Simulation summary

We ran r²SCAN on tetragonal Co-Ni compound Co$_4$Ni$_5$ [I4/m, no. 87] and found that its computed E$_{gap}$ is 0.00 eV.